cubic cesium tin bromide by HSE06 -> calculated minimum direct band gap 0.68 eV, calculated energy gap including spin-orbit interaction 0.30 eV, calculated minimum direct band gap with spin-orbit coupling 0.30 eV